Calculated properties

fluorite-type cobalt disilicide was studied in PBE, where its unit-cell volume (12 atoms) equals 154.0 Å³ and its volume per atom equals 12.83 Å³.